* gallium vanadate [R3c]: DFT (r2SCAN) bulk modulus 60 GPa
* Li4Fe7O12 [P21]: r2SCAN+U bulk modulus 141 GPa
* lutetium manganite [P6₃cm]: SCAN bulk modulus 187 GPa
* LaInAl₃ [Imma]: DFT (r2SCAN) bulk modulus 67 GPa
* C8H13NO3S [P21]: r2SCAN+rVV10 bulk modulus 14 GPa
* HfSi2As2S2 [P-3m1]: r2SCAN+D4 bulk modulus 35 GPa
* Co₈NiPd [P3m1]: PET-OMat-S (machine-learned potential) bulk modulus 165 GPa
* La₃IrPt₂Sn₃ [P6̄2m]: DFT (r2SCAN) bulk modulus 105 GPa
* monoclinic Cu₂SiS₃: DFT (r2SCAN) bulk modulus 89 GPa
* VMo₅N₃ [P3m1]: PET-OMAD-S (machine-learned potential) bulk modulus 305 GPa
* ordered Mg₀.₅Zn₀.₅Hf₂ [P4/mmm]: DFT (r2SCAN) bulk modulus 89 GPa
* Zr₅Ge₃ [I4/mcm]: DFT (r2SCAN) bulk modulus 127 GPa